{"formula": "AuRhY2C", "sg": "No. 123", "xc": "r²SCAN", "Im ε_inter at ħω = 3 eV": 8.8, "Im ε_inter at ħω = 5 eV": 7.3}